γ-cobalt metavanadate (space group P-1) | r2SCAN+U | unit cell volume 298.6 Å³ | number of atoms in the cell 27
ScTa2CN2 (space group R-3m) | revTPSS | volume of the unit cell (hexagonal axes, 18 atoms) 194.6 Å³ | volume per atom 10.81 Å³
ordered ReS1.25Se0.75 (space group Pm) | PBE+D3(BJ) | unit cell volume (12 atoms) 217.8 Å³ | volume per atom 18.15 Å³
aluminum gallium boride (Al2GaB6) (space group R-3m) | PET-MAD-S 1.6 (machine-learned potential) | cell volume (hexagonal axes) 236.0 Å³ | number of atoms in the cell 27
iridium manganese cobalt silicide (IrMnCoSi) (space group F-43m) | DFT (PBE) | unit cell volume 202.2 Å³ | number of atoms in the cell 16
Mo13Cr3 (space group Amm2) | r2SCAN meta-GGA | unit cell volume (Z = 2) 483.5 Å³
Ta-Ni-Al compound TaNiAl (space group P-6m2) | r2SCAN meta-GGA | volume of the unit cell (3 atoms) 42.91 Å³ | volume per atom 14.30 Å³
Fe-Zn compound FeZn2 (space group Cmcm) | SevenNet-0 (machine-learned potential) (remark: doubtful: it relaxed to a cell whose proportions differ from the given one's by over 8%) | unit cell volume 163.4 Å³ | number of formula units Z 4 | volume per atom 13.62 Å³